First-principles data

PdIBr (space group R-3) was studied in r2SCAN, where its density equals 4.94 g/cm³, its energy above competing phases equals 55 meV/atom and its cohesive energy equals 2.54 eV/atom.
HfNi6Si (space group P4/mmm) was studied in r2SCAN, where its bulk modulus equals 216 GPa.
rhombohedral LiCa3FeO6 (space group R-3c, No. 167) was studied in r2SCAN+U, where its magnetic moment equals 0.00 μB/atom.
Within r2SCAN, monoclinic LaAg9Zn3 (space group C2/m, No. 12) is found to have a bulk modulus of 94 GPa.
Within PET-OMat-S (machine-learned potential), orthorhombic InGaNAs (space group Pmc2_1, No. 26) is found to have a shear modulus (Hill average) of 36.28 GPa, a Young's modulus (Hill average) of 94.87 GPa, a Poisson's ratio (Hill average) of 0.308, a Vickers hardness (empirical estimate) of 5.478 GPa, a longitudinal speed of sound in a polycrystal of 4.722 km/s and a transverse speed of sound in a polycrystal of 2.489 km/s.
Within r2SCAN+rVV10, the (100) surface plane of triclinic C17H9Cl2NO3Pb (space group P-1, No. 2) (Cl-terminated, with H beneath, from the bulk band edges) is found to have a surface electron affinity of 4.27 eV.
Within r2SCAN, rhombohedral In2Al5As4Bi3 (space group R3m, No. 160) (+0.8% [1-100] uniaxial strain) is found to have a lowest optical phonon at the zone centre (negative if imaginary) of 18.21 cm⁻¹.
Within r2SCAN, Sn2P (space group Cmcm) is found to have a mean Bader basin volume (Sn) of 24.3 Å³ and a mean Bader basin volume (P) of 24.1 Å³.